DFT results

r2SCAN+rVV10 gives Pb replacing Cd in chalcopyrite CdGeAs2 (1 of 8 replaced) a substitution energy E_sub of 1.48 eV.